Calculated properties

| crystal | symmetry | system | method | remark | result | measured |
|---|---|---|---|---|---|---|
| K$_{3}$Ca$_{2}$HfO$_{6}$ | C2/m | - | r2SCAN | - | computed SOC-corrected band gap 0.00 eV | - |
| Sr$_{2}$Pr$_{2}$NiCrO$_{8}$ | Amm2 | (001) surface | HSE06, as a correction to r2SCAN+rVV10 | the crystal distorts in a learned potential; 4f levels left out | surface ionization potential from the HSE06 hybrid functional 4.27 eV; depth of the HSE06 conduction band minimum below the vacuum level 2.51 eV | - |
| ScSeS | C2/m | - | r2SCAN | - | scandium electric field gradient (V$_{zz}$) 1.33 ×10²¹ V/m²; Sc-site field-gradient asymmetry parameter 0.04; Sc NQCC (absolute value) 7.08 MHz; highest nuclear quadrupole resonance frequency of scandium 1.52 MHz; selenium electric field gradient (V$_{zz}$) 52.1 ×10²¹ V/m²; Se-site field-gradient asymmetry parameter 0.01 | - |
| Cr2Fe5 | I4/mmm | (001) surface, 9.6 Å film | v2-sregTM | - | magnetization M 2.03 μB per atom | - |
| Ba4CdRu3O12 | C2/m | - | r2SCAN+SOC | - | spin magnetization 0.08 T | - |
| zinc-blende GaAs | F-43m | In on Ga's site next to interstitial H | HSE06 | - | total magnetic moment in charge state +1 0 μ_B; total magnetic moment in charge state -1 0 μ_B | - |
| K3NaVBr6 | R-3m | - | HSE06 | - | max. abs. magnetic moment per V atom (within atomic spheres) 2.60 μ_B | - |
| zinc selenide (100) grown on copper zinc germanium selenide (001) | - | - | r2SCAN+rVV10 | - | W$_{sep}$ 1.13 J m⁻²; shortest nearest-neighbor distance across the interface 2.37 Å; dipole-induced potential shift at the interface 0.608 eV | - |
| NiPtZnIn | F-43m | - | r2SCAN | - | ħω_p (intraband, unscreened) 7.17 eV; lowest plasmon frequency 12.70 eV; solar absorptance α$_{s}$ (opaque) 36 %; luminous transmittance T$_{lum}$ for a 10 nm thin film 30 %; ⟨ε$_{2}$^inter⟩ (800–2500 nm) 7.9 | - |
| K$_{7}$CuO$_{4}$ | Imm2 | lattice fixed to that of K$_{7}$NaO$_{4}$ | vdW-DF3-opt2 | - | DOS near E$_{F}$ (about ±0.4 eV) 0.409 states/eV per atom | - |
| UN | R-3m | - | HSE06 | - | computed VBM–CBM gap 0.00 eV | UN (Fm-3m): band gap 0 eV (a metal, no gap) |
| PdFeCu$_{3}$Ni$_{2}$ | P1 | - | HISS | - | computed VBM–CBM gap 0.00 eV | - |
| C$_{8}$H$_{10}$CuNS | R3 | - | r2SCAN+rVV10 | - | nitrogen electric field gradient (V$_{zz}$) -9.18 ×10²¹ V/m²; N-site field-gradient asymmetry parameter 0.03; N NQCC (absolute value) 4.54 MHz; highest nuclear quadrupole resonance frequency of nitrogen 3.44 MHz; copper electric field gradient (V$_{zz}$) 9.79 ×10²¹ V/m²; Cu-site field-gradient asymmetry parameter 0.39 | - |
| SnSi$_{2}$As$_{4}$ | P-42m | - | r2SCAN | - | phonon band centre 199 cm-1; T$_{D}$ derived from the average phonon frequency 382 K; largest frequency gap in the phonon band structure 51 cm-1; zero-point energy correction 37.0 meV per atom; specific isochoric heat capacity c$_{v}$ at T = 298 K 0.335 J/(g K) | - |
| Bi2FeF8 | C2/m | - | r2SCAN+U | - | energy above the hull (EAH) 24 meV per atom; density 6.47 g cm⁻³; formation energy with SOC -2.469 eV atom⁻¹ | - |
| Ba$_{2}$Cu$_{3}$O$_{5}$ | Immm | - | r2SCAN | - | d ln μ/d ln V of the magnetic moment μ 0.13; bulk modulus B 109 GPa | - |
| ZrNbGaC | P-6m2 | - | r2SCAN | - | density 7.091 g cm⁻³; mean NN distance 2.397 Å; lattice parameter along the a axis 3.218 Å; lattice parameter c 13.88 Å; average distance from the Ga site to its 12 nearest neighbors 3.054 Å | - |
| K4AgAuP2 | C2/m | neutral P vacancy, 32-atom cell | optB86b-vdW | doubtful: the moment doesn't fit the electron count, so bands are partly filled on this k-mesh | net spin magnetisation per cell 0.850 μ_B; maximum site-projected spin moment 0.038 μ_B | - |
| CoSc$_{2}$RhTe$_{2}$ | P-4m2 | (100) surface, NM calculation | r2SCAN | - | specific surface energy 1.15 J m⁻² | - |
| NaLi$_{2}$AuI$_{4}$ | I-42m | lattice fixed to that of NaLi$_{2}$AgI$_{4}$ | PBEsol | - | computed lowest direct band-gap energy E$_{dir}$ 2.354 eV | - |
| NaLuCr2O8 | I-4m2 | - | r2SCAN shifted to the HSE06 gap | - | long-wavelength refractive index 2.14; optical dielectric constant 4.58; index of refraction at 589 nm 2.24; birefringence in the long-wavelength limit 0.117; optical anisotropy Δn (589 nm) 0.124; Abbe number V$_{d}$ 15 | - |
| Ba5PN5 | C2/m | - | r2SCAN | - | √⟨u²⟩ per Cartesian component for Ba at 298 K 0.104 Å; √⟨u²⟩ per Cartesian component for P at 298 K 0.089 Å; √⟨u²⟩ per Cartesian component for N at 298 K 0.111 Å | - |
| SrCaCu$_{2}$F$_{8}$ | I-4 | neutral interstitial H (H$_\text{i}$), 24-atom simulation cell | r2SCAN+D3(BJ) | - | net spin magnetisation per cell 3 μ_B; maximum site-projected spin moment 0.758 μ_B | - |
| Mn$_{5}$Si | Cmmm | - | r2SCAN | - | stiffness coefficient c$_{11}$ 161 GPa; stiffness coefficient c$_{12}$ 65.4 GPa; stiffness coefficient c$_{13}$ 60.1 GPa; stiffness coefficient c$_{22}$ 119 GPa; stiffness coefficient c$_{23}$ 72.9 GPa; stiffness coefficient c$_{33}$ 153 GPa | - |